First-principles data

compound, symmetry, theory, cross-section σ at the first oxygen K-edge NEXAFS peak with a full 1s hole [Mb], position of the lowest-energy peak in the oxygen K-edge X-ray absorption spectrum calculated with a full 1s core hole [eV], first inflection point of the O K-edge with a full core hole [eV], position of the oxygen K-edge absorption maximum in the full core-hole (FCH) approximation [eV]
CoAl2O4, Fd-3m, "r²SCAN, with a whole hole", 1.642, 538.97, 531.9, 539.0